{"formula": "La4CICl4", "sg": "#12", "xc": "r2SCAN+rVV10", "E_above_hull [meV/atom]": 35, "atomization energy per atom [eV atom⁻¹]": 5.06, "electronic density of states at the Fermi level N(EF) [per eV per atom]": 0.33, "bare linear specific-heat coefficient γb [mJ/(mol K²)]": 7.9, "calculated density [g/cm3]": 4.61, "DFT+SOC formation energy [eV atom⁻¹]": -1.920}
{"formula": "Ti2ZnO", "sg": "#63", "xc": "PBEsol+DMFT", "Sommerfeld coefficient γ [mJ/(mol K²)]": 10.684}